First-principles data

Within r²SCAN, Li2ZrF6 (P-31m) is found to have an electronic dielectric constant of 2.27, a frequency of the lowest-lying optical mode of 165 cm^-1, a highest Γ-point phonon frequency including LO–TO splitting of 634 cm^-1 and a polar coupling factor 1/ε(∞) − 1/ε(0) of 0.331.

orthorhombic CsLuSn2O6 (No. 63) was studied in r²SCAN, where its electronic dielectric constant equals 2.92, its lowest zone-centre optical mode frequency equals 14 cm^-1 and its highest Γ-point phonon frequency including LO–TO splitting equals 581 cm^-1.

Within HSE06, PON (Pna21) is found to have an electronic dielectric constant of 2.93, a lowest zone-centre optical mode frequency of 153 cm^-1 and a highest Γ-point phonon frequency including LO–TO splitting of 1527 cm^-1.

Within r²SCAN, orthorhombic sodium hydroxide is found to have an electronic dielectric constant of 2.25.

orthorhombic potassium oxalate (K2C2O4) (No. 65) was studied in r²SCAN, where its electronic dielectric constant equals 2.32, its lowest zone-centre optical mode frequency equals 74 cm^-1 and its highest Γ-point phonon frequency including LO–TO splitting equals 1739 cm^-1.

Within r²SCAN, tetragonal Sc3IF8 (No. 107) is found to have an electronic dielectric constant of 2.71, a frequency of the lowest-lying optical mode of -13 cm^-1, a highest Γ-point phonon frequency including LO–TO splitting of 660 cm^-1, a largest principal refractive index of 1.65 and a largest principal Born effective charge of Sc of 4.92 e.

Within r²SCAN, trigonal LiYMgSb2 (No. 156) is found to have an electronic dielectric constant of 11.37, a lowest zone-centre optical mode frequency of 86 cm^-1 and a highest Γ-point phonon frequency including LO–TO splitting of 323 cm^-1.

monoclinic LiPb2InS4 (No. 12) was studied in r²SCAN, where its electronic dielectric constant equals 9.04.

trigonal Th2(CN2)N2 (No. 164) was studied in r²SCAN, where its electronic dielectric constant equals 5.58, its lowest zone-centre optical mode frequency equals 92 cm^-1, its highest Γ-point phonon frequency including LO–TO splitting equals 2190 cm^-1 and its mean polar phonon frequency equals 233 cm^-1.

Li2HfO3 (C2/c) was studied in r²SCAN, where its electronic dielectric constant equals 3.72, its frequency of the lowest-lying optical mode equals 85 cm^-1, its highest Γ-point phonon frequency including LO–TO splitting equals 813 cm^-1, its largest principal refractive index equals 1.99 and its largest principal Born effective charge of Hf equals 5.81 e.

zinc-blende ZnSe (F-43m) was studied in r²SCAN, where its electronic dielectric constant equals 6.39. When ZnSe (F-43m) is measured, the electronic permittivity is 5.9 (cubic).

Within r²SCAN, tetragonal RbB2F7 (No. 113) is found to have an electronic dielectric constant of 1.82.

SrTiO3 (R3m) was studied in r²SCAN, where its electronic dielectric constant equals 5.49, its lowest zone-centre optical mode frequency equals 83 cm^-1 and its highest Γ-point phonon frequency including LO–TO splitting equals 777 cm^-1. Experiment gives SrTiO3 (Pm-3m) an electronic permittivity of 6.2 (from n squared).

Within r²SCAN, KInS2 (R-3m) is found to have an electronic dielectric constant of 5.02, a lowest zone-centre optical mode frequency of 98 cm^-1, a highest Γ-point phonon frequency including LO–TO splitting of 307 cm^-1, a lowest polar phonon frequency of 98 cm^-1 and a zero-frequency birefringence of 1.03.

Within r²SCAN, monoclinic Li4Sr3Ge2N6 (No. 12) is found to have an electronic dielectric constant of 5.00, a lowest zone-centre optical mode frequency of 49 cm^-1 and a highest Γ-point phonon frequency including LO–TO splitting of 787 cm^-1.

Within r²SCAN, CsSrBr3 (Pnma) is found to have an electronic dielectric constant of 2.75.

Within PBEsol, orthorhombic RbCdScSe3 (No. 63) is found to have an electronic dielectric constant of 6.61, a lowest zone-centre optical mode frequency of 40 cm^-1, a highest Γ-point phonon frequency including LO–TO splitting of 262 cm^-1, a combined spectral width of the hyperbolic regions of 164 cm^-1 and a lowest polar phonon frequency of 54 cm^-1.

NaBi3O4Cl2 (Amm2) was studied in r²SCAN, where its electronic dielectric constant equals 4.76.

monoclinic germanium arsenide (No. 12) was studied in r²SCAN, where its electronic dielectric constant equals 13.12.

orthorhombic ZrB2O4F2 (No. 38) was studied in HSE06, where its electronic dielectric constant equals 2.31, its lowest zone-centre optical mode frequency equals -5 cm^-1 and its highest Γ-point phonon frequency including LO–TO splitting equals 1570 cm^-1.

BaZnO2 (P3121) was studied in r²SCAN, where its electronic dielectric constant equals 3.88, its lowest zone-centre optical mode frequency equals 76 cm^-1, its highest Γ-point phonon frequency including LO–TO splitting equals 630 cm^-1 and its mean polar phonon frequency equals 179 cm^-1.

Within r²SCAN, Li3SbS4 (Pmn21) is found to have an electronic dielectric constant of 4.12, a lowest zone-centre optical mode frequency of 59 cm^-1, a highest Γ-point phonon frequency including LO–TO splitting of 438 cm^-1 and a mean polar phonon frequency of 304 cm^-1.

Within r²SCAN, Mg2SiO4 (P-3m1) is found to have an electronic dielectric constant of 2.71, a lowest zone-centre optical mode frequency of 154 cm^-1 and a highest Γ-point phonon frequency including LO–TO splitting of 1085 cm^-1.

monoclinic RbBe2F5 (No. 5) was studied in r²SCAN, where its electronic dielectric constant equals 1.84, its lowest zone-centre optical mode frequency equals 58 cm^-1, its highest Γ-point phonon frequency including LO–TO splitting equals 1050 cm^-1 and its mean polar phonon frequency equals 110 cm^-1.